| Compound | Space group | Functional | Remark | Direct optical absorption onset E_onset at 1 μm⁻¹ [eV] | Computed onset–gap separation (E_onset − E_gap) [eV] | Direct optical absorption onset E_onset at 10 μm⁻¹ [eV] | Coefficient of direct absorption for 589 nm light [per μm] | Photovoltaic efficiency limit of a 0.5 μm film from direct optical transitions [%] |
|---|---|---|---|---|---|---|---|---|
| Fr2KNiF6 | I4/mmm | r2SCAN+U shifted to the HSE06 gap | - | 4.16 | 1.06 | 5.23 | 0.00 | 0.7 |
| potassium actinium plutonium sulfide (K4Ac3PuS8) | R-3m, #166 | r2SCAN+rVV10 shifted to the HSE06 gap | - | 3.16 | 0.32 | 4.47 | 0.00 | 1.7 |
| rubidium vanadium chloride (RbVCl3) | P6_3/mmc, #194 | r2SCAN+U+rVV10 shifted to the HSE06 gap | - | 4.52 | 0.14 | 5.23 | 0.00 | 0.0 |
| DyN7Si4Sr | P6_3mc, #186 | r2SCAN shifted to the HSE06 gap | 4f levels left out | 4.72 | 0.56 | 5.32 | 0.00 | 0.0 |
| SrAgGaF6 | P-31c | r2SCAN shifted to the HSE06 gap | - | 5.35 | 0.77 | 7.69 | 0.00 | 0.0 |
| silver tantalum fluoride (AgTaF6) | P4_2/mcm, #132 | r2SCAN shifted to the HSE06 gap | - | 5.80 | 0.27 | 5.94 | 0.00 | 0.0 |
| Ba3OS2 | P-3m1, #164 | r2SCAN+rVV10 shifted to the HSE06 gap | - | 3.20 | 0.13 | 3.58 | 0.00 | 2.7 |
| Cl2O2ScV | Pmm2, #25 | r2SCAN+U+rVV10 shifted to the HSE06 gap | - | 2.94 | 0.09 | 5.33 | 0.00 | 2.5 |
| C4H6ON2S2 | P-1 | r2SCAN+rVV10 shifted to the HSE06 gap | - | 3.81 | 0.07 | 3.89 | 0.00 | 0.3 |
| rubidium potassium vanadium oxide (Rb2K2V2O7) | C2/m, #12 | r2SCAN shifted to the HSE06 gap | - | 5.10 | 0.03 | 5.29 | 0.00 | 0.0 |
| CsI6Li2Sb | R-3, #148 | r2SCAN shifted to the HSE06 gap + spin-orbit coupling | - | 3.02 | 0.08 | 3.02 | 0.00 | 4.2 |
| sodium scandium chromium fluoride (Na2ScCrF8) | Cmmm, #65 | r2SCAN+U shifted to the HSE06 gap | - | 7.06 | 1.67 | 8.61 | 0.00 | 0.0 |
| O5Rb5Sb | C2, #5 | r2SCAN shifted to the HSE06 gap | - | 3.32 | 0.57 | 4.39 | 0.00 | 2.0 |
| Gd2VO4(PO4) | I-4m2 | r2SCAN shifted to the HSE06 gap | - | 4.86 | 0.21 | 5.24 | 0.00 | 0.0 |
| C9H11NOS | P-1, #2 | r2SCAN+rVV10 shifted to the HSE06 gap | - | 4.38 | 0.09 | 4.53 | 0.00 | 0.0 |
| BaCN2 | R-3m | r2SCAN shifted to the HSE06 gap | - | 5.17 | 1.16 | 5.35 | 0.00 | 0.0 |